r2SCAN+SOC run on Zr2N2S (P63/mmc) (remark: The undoped crystal's own electrons and holes change the coefficient by 10 μV/K or more up to 10¹⁸ per cm³ at 900 K, and the second set's often at heavier doping and lower temperature too. Those values hang on the gap, and on giving electrons and holes the same relaxation time. r2SCAN usually makes a gap too narrow. HSE06 gives these bands a gap of 1.43 eV) finished: S (undoped, 600 K) = -109 μV/K
r2SCAN+SOC run on tetragonal SrTe2 (I4/mcm) (remark: The undoped crystal's own electrons and holes change the coefficient by 10 μV/K or more up to 10¹⁸ per cm³ at 600 K and up to 10¹⁹ at 900 K, and the second set's often at heavier doping and lower temperature too. Those values, of which some even have their sign reversed, hang on the gap, and on giving electrons and holes the same relaxation time. r2SCAN usually makes a gap too narrow. HSE06 gives these bands a gap of 0.84 eV) finished: intrinsic a-axis thermopower at 300 K = -33 μV/K, intrinsic a-axis thermopower at 600 K = -54 μV/K, intrinsic a-axis thermopower at 900 K = -54 μV/K, thermoelectric power of the undoped crystal parallel to the c axis at 300 K = 170 μV/K, thermoelectric power of the undoped crystal parallel to the c axis at 600 K = 142 μV/K, thermoelectric power of the undoped crystal parallel to the c axis at 900 K = 116 μV/K
HSE06+SOC run on tetragonal CuHg2AlS4 (I-4) finished: S (undoped, 900 K) = -524 μV/K
HSE06+SOC run on tetragonal PbSnTe2 (P4/mmm) finished: intrinsic a-axis thermopower at 300 K = 11 μV/K, intrinsic a-axis thermopower at 600 K = 4 μV/K, intrinsic a-axis thermopower at 900 K = 21 μV/K, thermoelectric power of the undoped crystal parallel to the c axis at 300 K = -11 μV/K, thermoelectric power of the undoped crystal parallel to the c axis at 600 K = 7 μV/K, thermoelectric power of the undoped crystal parallel to the c axis at 900 K = 28 μV/K
r2SCAN+SOC run on orthorhombic CoPSe (Pbca) (remark: The undoped crystal's own electrons and holes change the coefficient by 10 μV/K or more up to 10¹⁹ per cm³ at 900 K, and the second set's often at heavier doping and lower temperature too. Those values hang on the gap, and on giving electrons and holes the same relaxation time. r2SCAN usually makes a gap too narrow) finished: S (undoped, 600 K) = 156 μV/K
HSE06+SOC run on MgAl2Si2 (P-3m1) finished: S (undoped, 300 K) = -18 μV/K, S (undoped, 600 K) = -29 μV/K, S (undoped, 900 K) = -40 μV/K
r2SCAN+SOC run on Ba2ZrS4 (I4/mmm) (remark: The undoped crystal's own electrons and holes change the coefficient by 10 μV/K or more up to 10¹⁹ per cm³ at 900 K, and the second set's often at heavier doping and lower temperature too. Those values, of which some even have their sign reversed, hang on the gap, and on giving electrons and holes the same relaxation time. r2SCAN usually makes a gap too narrow. HSE06 gives these bands a gap of 1.35 eV) finished: intrinsic a-axis thermopower at 600 K = -688 μV/K, intrinsic a-axis thermopower at 900 K = -477 μV/K, thermoelectric power of the undoped crystal parallel to the c axis at 600 K = 1035 μV/K, thermoelectric power of the undoped crystal parallel to the c axis at 900 K = 784 μV/K
r2SCAN+SOC run on CuSi2P3 (Imm2) (remark: The undoped crystal's own electrons and holes change the coefficient by 10 μV/K or more up to 10²⁰ per cm³ at 300 K, up to 10²⁰ at 600 K and up to 10²⁰ at 900 K, and the second set's often at heavier doping and lower temperature too. Those values, of which some even have their sign reversed, hang on the overlap, and on giving electrons and holes the same relaxation time. r2SCAN can close a real gap. HSE06 gives these bands a gap of 0.27 eV) finished: thermoelectric power of the undoped crystal parallel to the c axis at 300 K = 84 μV/K, thermoelectric power of the undoped crystal parallel to the c axis at 600 K = 60 μV/K, thermoelectric power of the undoped crystal parallel to the c axis at 900 K = 0 μV/K
HSE06+SOC run on CaCuScSeS2 (Cmcm) finished: S (undoped, 900 K) = -7 μV/K
HSE06+SOC run on SrCd2As2 (P-3m1) finished: S (undoped, 600 K) = -471 μV/K, S (undoped, 900 K) = -324 μV/K
r2SCAN+SOC run on Ag2CdGeTe2Se2 (C2) (remark: The undoped crystal's own electrons and holes change the coefficient by 10 μV/K or more up to 10¹⁹ per cm³ at 600 K and up to 10²⁰ at 900 K, and the second set's often at heavier doping and lower temperature too. Those values, of which some even have their sign reversed, hang on the gap, and on giving electrons and holes the same relaxation time. r2SCAN usually makes a gap too narrow. HSE06 gives these bands a gap of 0.67 eV) finished: Seebeck coefficient α without doping (third most conductive axis, T = 300 K) = -339 μV/K, Seebeck coefficient α without doping (third most conductive axis, T = 600 K) = -180 μV/K, Seebeck coefficient α without doping (third most conductive axis, T = 900 K) = -140 μV/K
HSE06+SOC run on SiTe2 (I-42d) finished: S (undoped, 900 K) = -113 μV/K
r2SCAN+SOC run on hexagonal BaCaAs2 (P-6m2) (remark: The undoped crystal's own electrons and holes change the coefficient by 10 μV/K or more up to 10¹⁸ per cm³ at 300 K, up to 10¹⁹ at 600 K and up to 10²⁰ at 900 K, and the second set's often at heavier doping and lower temperature too. Those values, of which some even have their sign reversed, hang on the gap, and on giving electrons and holes the same relaxation time. r2SCAN usually makes a gap too narrow. HSE06 gives these bands a gap of 0.44 eV) finished: S (undoped, 300 K) = -183 μV/K, S (undoped, 600 K) = -137 μV/K, S (undoped, 900 K) = -128 μV/K
HSE06+SOC run on rhombohedral AgBiS2 (R-3m) finished: intrinsic a-axis thermopower at 600 K = -6 μV/K, intrinsic a-axis thermopower at 900 K = 49 μV/K, thermoelectric power of the undoped crystal parallel to the c axis at 600 K = 807 μV/K, thermoelectric power of the undoped crystal parallel to the c axis at 900 K = 616 μV/K
HSE06+SOC run on orthorhombic YWC2 (Pnma) finished: Seebeck coefficient Sb of the undoped material at 300 K = 5 μV/K, Seebeck coefficient Sb of the undoped material at 600 K = 9 μV/K, Seebeck coefficient Sb of the undoped material at 900 K = 10 μV/K
r2SCAN+SOC run on trigonal Ge2Sb2S5 (P-3m1) (remark: The undoped crystal's own electrons and holes change the coefficient by 10 μV/K or more up to 10²⁰ per cm³ at 300 K, up to 10²⁰ at 600 K and up to 10²¹ at 900 K, and the second set's often at heavier doping and lower temperature too. Those values, of which some even have their sign reversed, hang on the overlap, and on giving electrons and holes the same relaxation time. r2SCAN can close a real gap. HSE06 gives these bands a gap of 0.07 eV) finished: S (undoped, 300 K) = -18 μV/K, S (undoped, 600 K) = -46 μV/K, S (undoped, 900 K) = -52 μV/K
r2SCAN+SOC run on orthorhombic Na2UO4 (Pbam) finished: S (undoped, 900 K) = 540 μV/K
HSE06+SOC run on orthorhombic HgZnS2 (Pmn2_1) finished: S (undoped, 900 K) = -541 μV/K
HSE06+SOC run on orthorhombic CaRh2B2 (Fddd) finished: thermoelectric power of the undoped crystal parallel to the c axis at 300 K = 27 μV/K, thermoelectric power of the undoped crystal parallel to the c axis at 600 K = 48 μV/K, thermoelectric power of the undoped crystal parallel to the c axis at 900 K = 62 μV/K
HSE06+SOC run on tetragonal Ba2ZrSe2S2 (I4/mmm) finished: S (undoped, 600 K) = -482 μV/K, S (undoped, 900 K) = -381 μV/K
r2SCAN+SOC run on tetragonal Ag6CrSiO8 (I4_1/amd) (remark: The undoped crystal's own electrons and holes change the coefficient by 10 μV/K or more up to 10²⁰ per cm³ at 300 K, up to 10²⁰ at 600 K and up to 10²¹ at 900 K, and the second set's often at heavier doping and lower temperature too. Those values, of which some even have their sign reversed, hang on the gap, and on giving electrons and holes the same relaxation time. r2SCAN can close a real gap. HSE06 gives these bands a gap of 0.68 eV) finished: intrinsic a-axis thermopower at 300 K = -31 μV/K, intrinsic a-axis thermopower at 600 K = -51 μV/K, intrinsic a-axis thermopower at 900 K = -73 μV/K, thermoelectric power of the undoped crystal parallel to the c axis at 300 K = -24 μV/K, thermoelectric power of the undoped crystal parallel to the c axis at 600 K = -33 μV/K, thermoelectric power of the undoped crystal parallel to the c axis at 900 K = -52 μV/K
r2SCAN+SOC run on CuGaTeSe (R3m) (remark: The undoped crystal's own electrons and holes change the coefficient by 10 μV/K or more up to 10²⁰ per cm³ at 300 K, up to 10²¹ at 600 K and up to 10²¹ at 900 K, and the second set's often at heavier doping and lower temperature too. Those values, of which some even have their sign reversed, hang on the overlap, and on giving electrons and holes the same relaxation time. r2SCAN can close a real gap. HSE06 gives these bands no gap) finished: intrinsic a-axis thermopower at 300 K = -31 μV/K, intrinsic a-axis thermopower at 600 K = -46 μV/K, intrinsic a-axis thermopower at 900 K = -46 μV/K, thermoelectric power of the undoped crystal parallel to the c axis at 300 K = -77 μV/K, thermoelectric power of the undoped crystal parallel to the c axis at 600 K = -110 μV/K, thermoelectric power of the undoped crystal parallel to the c axis at 900 K = -122 μV/K
r2SCAN+SOC run on 2H-GaP finished: intrinsic a-axis thermopower at 900 K = -464 μV/K, thermoelectric power of the undoped crystal parallel to the c axis at 900 K = -308 μV/K
HSE06+SOC run on triclinic Ru3Al2Si3 (P-1) finished: S (undoped, 300 K) = 571 μV/K, S (undoped, 600 K) = 405 μV/K, S (undoped, 900 K) = 324 μV/K
HSE06+SOC run on monoclinic Sn3TeSeS (P2_1/m) finished: S (undoped, 300 K) = -169 μV/K, S (undoped, 600 K) = -180 μV/K, S (undoped, 900 K) = -166 μV/K
r2SCAN+SOC run on hexagonal BaTaSe3 (P6_3/mmc) (remark: The undoped crystal's own electrons and holes change the coefficient by 10 μV/K or more up to 10²¹ per cm³ at 300 K, up to 10²¹ at 600 K and up to 10²¹ at 900 K, and the second set's often at heavier doping and lower temperature too. Those values, of which some even have their sign reversed, hang on the overlap, and on giving electrons and holes the same relaxation time. r2SCAN can close a real gap) finished: S (undoped, 300 K) = 3 μV/K, S (undoped, 600 K) = 4 μV/K, S (undoped, 900 K) = 3 μV/K
r2SCAN+SOC run on tetragonal AgScCr2O8 (I-4m2) (remark: The undoped crystal's own electrons and holes change the coefficient by 10 μV/K or more up to 10¹⁸ per cm³ at 600 K and up to 10¹⁹ at 900 K, and the second set's often at heavier doping and lower temperature too. Those values, of which some even have their sign reversed, hang on the gap, and on giving electrons and holes the same relaxation time. r2SCAN usually makes a gap too narrow. HSE06 gives these bands a gap of 1.73 eV) finished: S (undoped, 600 K) = -367 μV/K, S (undoped, 900 K) = -313 μV/K
r2SCAN+SOC run on tetragonal AgZn2InTe4 (I-42m) (remark: The undoped crystal's own electrons and holes change the coefficient by 10 μV/K or more up to 10¹⁸ per cm³ at 900 K, and the second set's often at heavier doping and lower temperature too. Those values hang on the gap, and on giving electrons and holes the same relaxation time. r2SCAN usually makes a gap too narrow. HSE06 gives these bands a gap of 1.28 eV) finished: intrinsic a-axis thermopower at 600 K = -502 μV/K, intrinsic a-axis thermopower at 900 K = -328 μV/K, thermoelectric power of the undoped crystal parallel to the c axis at 600 K = -490 μV/K, thermoelectric power of the undoped crystal parallel to the c axis at 900 K = -309 μV/K
r2SCAN+SOC run on tetragonal CdZn3Se4 (P-4m2) finished: intrinsic a-axis thermopower at 900 K = -599 μV/K, thermoelectric power of the undoped crystal parallel to the c axis at 900 K = -662 μV/K
r2SCAN+SOC run on CaBi2O5 (Cmcm) (remark: The undoped crystal's own electrons and holes change the coefficient by 10 μV/K or more up to 10²¹ per cm³ at 300 K, up to 10²¹ at 600 K and up to 10²¹ at 900 K, and the second set's often at heavier doping and lower temperature too. Those values, of which some even have their sign reversed, hang on the overlap, and on giving electrons and holes the same relaxation time. r2SCAN can close a real gap. HSE06 gives these bands no gap) finished: intrinsic a-axis thermopower at 600 K = -5 μV/K, intrinsic a-axis thermopower at 900 K = -6 μV/K, Seebeck coefficient Sb of the undoped material at 300 K = 10 μV/K, Seebeck coefficient Sb of the undoped material at 600 K = 25 μV/K, Seebeck coefficient Sb of the undoped material at 900 K = 34 μV/K
r2SCAN+SOC run on hexagonal WSi2 (remark: The undoped crystal's own electrons and holes change the coefficient by 10 μV/K or more up to 10¹⁹ per cm³ at 300 K, up to 10²⁰ at 600 K and up to 10²⁰ at 900 K, and the second set's often at heavier doping and lower temperature too. Those values, of which some even have their sign reversed, hang on the gap, and on giving electrons and holes the same relaxation time. HSE06 gives these bands a gap of 0.41 eV) finished: intrinsic a-axis thermopower at 300 K = -32 μV/K, intrinsic a-axis thermopower at 600 K = -36 μV/K, intrinsic a-axis thermopower at 900 K = -37 μV/K, thermoelectric power of the undoped crystal parallel to the c axis at 300 K = 5 μV/K, thermoelectric power of the undoped crystal parallel to the c axis at 600 K = 31 μV/K, thermoelectric power of the undoped crystal parallel to the c axis at 900 K = 73 μV/K
r2SCAN+SOC run on triclinic TeSe3O (P1) (remark: The undoped crystal's own electrons and holes change the coefficient by 10 μV/K or more up to 10¹⁸ per cm³ at 900 K, and the second set's often at heavier doping and lower temperature too. Those values hang on the gap, and on giving electrons and holes the same relaxation time. r2SCAN usually makes a gap too narrow. HSE06 gives these bands a gap of 1.97 eV) finished: S (undoped, 900 K) = -262 μV/K